DFT results

Ti5Ge3 (P6_3/mcm) by r2SCAN with the coupling to phonons => γ (r2SCAN) 11.63 mJ/(mol K²)